First-principles data

compound	symmetry	functional	result
Al2Cu	#141	r2SCAN-L	cell volume 177.6 Å³; number of atoms in the cell 12; volume per atom 14.80 Å³
Ni3Ga4	#12	PET-OMat-S (machine-learned potential)	cell volume (14 atoms) 204.6 Å³
Sc2GaAlO6	P-6m2	r²SCAN	cell volume 107.4 Å³; number of formula units Z 1
ZrS2 (zirconium(IV) sulfide)	#166	r2SCAN+D3(BJ)	cell volume (hexagonal axes, Z = 3) 209.1 Å³
MnFe2PdNi2	#99	GGA-PBEsol	cell volume (6 atoms) 71.51 Å³
In2PAs	#115	GGA-PBEsol	cell volume (4 atoms) 107.1 Å³
double perovskite cesium silver indium bromide	-	DFT-LDA	cell volume 1254 Å³; number of formula units Z 4
C49 titanium disilicide	#63	vdW-DF	cell volume (12 atoms) 181.8 Å³
ScAgCuMg	F-43m	r²SCAN	cell volume (16 atoms) 280.0 Å³
K5H4Br	R-3m	r2SCAN+rVV10	cell volume (hexagonal axes, Z = 3) 746.4 Å³; volume per atom 24.88 Å³
Rh7Al	#225	r²SCAN	cell volume 437.0 Å³; number of atoms in the cell 32; volume per atom 13.66 Å³
CuVO3	R3c	r2SCAN+U	cell volume (hexagonal axes) 293.1 Å³; number of formula units Z 6
cubic perovskite yttrium orthoaluminate	#221	r²SCAN	cell volume (5 atoms) 49.89 Å³; volume per atom 9.979 Å³
MoRuAu	Fmm2	GGA-PBEsol	cell volume 184.4 Å³; number of formula units Z 4; volume per atom 15.37 Å³
CrCoNi6	#139	PET-OMat-S (machine-learned potential)	cell volume (Z = 4) 350.2 Å³
CoNiSb	#129	r²SCAN	cell volume 91.74 Å³; number of atoms in the cell 6
Zr2S	#63	PET-OMat-S (machine-learned potential)	cell volume (Z = 4) 244.5 Å³
Bi2Sb2SeTe5	#1	DFT-LDA	cell volume 307.6 Å³; number of formula units Z 1; volume per atom 30.76 Å³
cubic rubidium antimonide	-	HSEsol	cell volume (Z = 4) 661.4 Å³
malayaite (CaSnSiO5)	-	HSE	cell volume 393.3 Å³; number of atoms in the cell 32
YCoGeH2	#194	r2SCAN+rVV10	cell volume (Z = 2) 114.8 Å³; volume per atom 11.48 Å³
PrRh2Hg2Tl5	#38	r2SCAN+rVV10	cell volume (20 atoms) 455.8 Å³
NiCoTe2	#164	r²SCAN	cell volume (Z = 1) 74.44 Å³
Ge2STe	Cm	GGA-PBEsol	cell volume 181.0 Å³; number of formula units Z 2
Bi2ZrS5	#12	r2SCAN+rVV10	cell volume 434.1 Å³; number of formula units Z 2; volume per atom 27.13 Å³
o-hafnia	#29	SevenNet-l3i5 (machine-learned potential)	cell volume 135.3 Å³; number of formula units Z 4
NaAgO4	#10	SevenNet-l3i5 (machine-learned potential)	cell volume 80.22 Å³; number of formula units Z 1
TlCuMnS2	#119	r²SCAN	cell volume 205.9 Å³; number of formula units Z 2; volume per atom 20.59 Å³
Zr3MoN5	#11	r²SCAN	cell volume 423.0 Å³; number of formula units Z 4
TlCuPt2O4	C2/m	r2SCAN+rVV10	cell volume 433.3 Å³; number of formula units Z 4; volume per atom 13.54 Å³
CdZnO2	#156	GGA-PBE	cell volume 58.54 Å³; number of formula units Z 1; volume per atom 14.63 Å³
Th4C3P	Pm-3m	GGA-PBEsol	cell volume 163.1 Å³; number of atoms in the cell 8